DFT results

Bi2CoPdO6 (P2_1/c)
functional: r2SCAN+U
site-averaged Co spin moment (incl. induced contributions): 3 Bohr magnetons

SnTeSe3 (P6_3mc)
functional: r2SCAN+rVV10
volume per atom: 28 Å³/atom

Yb3Pt2Ga9 (Immm)
functional: r²SCAN
number of 4s electrons per gallium atom in filled states: 0.9
EF-referenced center of mass of the occupied Ga 4s partial DOS: -7.10 eV
number of 4p electrons per gallium atom in filled states: 2.1
EF-referenced center of mass of the occupied Ga 4p partial DOS: -3.64 eV

W2CoIr5 (Amm2)
functional: r²SCAN
W 5d partial density of states at the Fermi level per eV per W atom: 0.55
Co 3d partial density of states at the Fermi level per eV per Co atom: 0.74
Ir 5d partial density of states at the Fermi level per eV per Ir atom: 0.51

NiAu2Tl3In3 (P-62m)
functional: GGA-PBEsol
calculated band gap: 0.0 eV

TlCuFeF6 (C2)
functional: r2SCAN+U
formation energy relative to the convex hull: 38 meV/atom
ρ_calc: 4.91 g cm⁻³
formation enthalpy with spin-orbit coupling: -2.188 eV atom⁻¹

HfSi3C4 (Amm2)
functional: HSE
calculated band gap: 1.8 eV

Y2Cu2O5 (Pnma), at a temperature of 300 K
functional: r²SCAN
κph ∥ a: 6.6 W/(m K)
lattice contribution to the b-axis thermal conductivity: 6.7 W/(m K)
c-axis phonon thermal conductivity kph: 6.8 W/(m K)

Cu2MgSiSe2S2 (C2), holes
functional: r2SCAN with spin–orbit coupling
thermopower S with 1e+18 carriers/cm³ at 300 K: 592 μV K⁻¹
thermopower S with 1e+19 carriers/cm³ at 300 K: 396 μV K⁻¹
thermopower S with 1e+20 carriers/cm³ at 300 K: 213 μV K⁻¹
thermopower S with 1e+21 carriers/cm³ at 300 K: 103 μV K⁻¹

Sc2Cu2Al (P4/mbm)
functional: r²SCAN
spectral width of the hyperbolic regime: 0.00 eV
interband ε2 averaged over 800–2500 nm: 34

amorphous 36.1La2O3-63.9TiO2 (mol%)
functional: r2SCAN+rVV10
remark: a learned potential made the glass
harmonic lattice specific heat CV at 500 K: 0.498 J/(g K)
harmonic lattice specific heat CV at 600 K: 0.512 J/(g K)

Zr3RuB7 (Cmcm)
functional: r²SCAN
interband ε2 averaged over 800–2500 nm: 34

BaMg2CoGa (P4/mmm)
functional: r²SCAN
Vzz(Ba): 0.15 ×10²¹ V/m²
barium electric field gradient (EFG) asymmetry parameter: 0.00
absolute value of eQV_zz/h at the barium nucleus: 0.873 MHz
highest Ba NQR frequency: 0.436 MHz
Vzz(Mg): -3.27 ×10²¹ V/m²
magnesium electric field gradient (EFG) asymmetry parameter: 0.38

TaW2B4 (Immm), neutral B vacancy (9-fold site), 35-atom cell
functional: r²SCAN
density of states within about 0.4 eV of the Fermi energy: 0.290 states/eV per atom

ScCoZn (Pnma)
functional: r²SCAN
E_f: -0.2 eV atom⁻¹

Sc3Mg4Al (Immm)
functional: r²SCAN
first-neighbor distance r(Sc–Al): 2.89 Å
nearest-neighbour Mg–Mg distance: 3.03 Å

Zr(HPO3)2 (P-3), holes
functional: HSE06 with spin–orbit coupling
thermopower S with 1e+18 carriers/cm³ at 900 K: 773 μV K⁻¹
thermopower S with 1e+19 carriers/cm³ at 900 K: 575 μV K⁻¹
thermopower S with 1e+20 carriers/cm³ at 900 K: 377 μV K⁻¹
thermopower S with 1e+21 carriers/cm³ at 900 K: 182 μV K⁻¹

(001) Magnéli phase V9O17 surface, terminated by O over V2O, O and O
functional: r²SCAN
outward relaxation of surface O atoms relative to the slab center: 0.40 Å

ordered ZnSe0.2S0.8 (I-4)
functional: HSE06+D3
volume per atom: 20 Å³/atom

YCu4Ga2 (I4/mmm)
functional: GGA-PBEsol
ρ(300 K): 17 uOhm cm

GeS (P2_1/m), fluorine substitutional on sulfur
functional: HSE
remark: The perfect crystal gains by a distortion that a defect or a carrier set off in another calculation, so it is probably unstable at 0 K, and these numbers are for the undistorted form
(+1/0) charge transition level above the VBM: 0.47 eV
(+1/0) charge transition level below the CBM: 0.00 eV

MgTiNi2Bi2 (I-42d), at 600 K
functional: r²SCAN
κL along a in a single 100 nm grain: 2.4 W/(m K)
lattice thermal conductivity κL of an individual 100 nm crystallite along the b axis: 2.4 W/(m K)
grain-interior phonon thermal conductivity parallel to c at 100 nm grain size: 2.3 W/(m K)

Bi2(SeO3)3 (P2_1/c)
functional: r²SCAN
total (electronic + ionic) dielectric constant: 20

KFe(HPO3)2 (P6_3mc)
functional: r2SCAN+U
phonon cutoff frequency: 2561 cm-1
⟨ωph⟩: 613 cm-1
Debye temperature θD from the average phonon frequency: 1175 K
widest phononic band gap: 1347 cm-1
zero-point vibrational energy (ZPVE): 113.9 meV/atom
isochoric specific heat capacity (298 K): 0.717 J/(g K)